G0W0+BSE gives CdO6TiW in P312 an E_b (lowest direct exciton) of 0.486 eV and a n(589 nm) with excitonic effects of 2.387. HSE06+BSE gives dolomite-type C2MgO6Sr (+2% (0001) biaxial strain, out-of-plane dimension fixed) an E_b (lowest direct exciton) of 3.136 eV, a first bright exciton energy E_X of 6.337 eV and a n(589 nm) with excitonic effects of 1.697. HSE06+BSE gives ClMgPSr in P3m1 an E_b (lowest direct exciton) of 0.370 eV and a n(589 nm) with excitonic effects of 2.607. HSE06+BSE gives CaGeO7SiZr in P1 (-2.4% (001) biaxial strain, out-of-plane dimension fixed) an E_b (lowest direct exciton) of 0.999 eV, a first bright exciton energy E_X of 5.704 eV and a n(589 nm) with excitonic effects of 1.917. HSE06+BSE gives barium hexafluorostannate in R-3m an E_b (lowest direct exciton) of 2.114 eV, a first bright exciton energy E_X of 6.077 eV, an onset of the high-absorption region (α ≥ 10/μm) of 5.900 eV, a 589 nm reflectivity of 4.939 % and a n at 589 nm of 1.571. HSE06+BSE predicts that Li2S2Sr in P-3m1 has an E_b (lowest direct exciton) of 0.759 eV, a first bright exciton energy E_X of 4.092 eV and a n(589 nm) with excitonic effects of 2.294. HSE06+BSE predicts that BaSiSe3 in C2/m has an E_b (lowest direct exciton) of 0.527 eV and a n(589 nm) with excitonic effects of 2.616. HSE06+BSE predicts that zirconium(IV) chloride in I-42m (P = 8 GPa) has an E_b (lowest direct exciton) of 0.998 eV, a first bright exciton energy E_X of 4.214 eV and a n(589 nm) with excitonic effects of 2.168.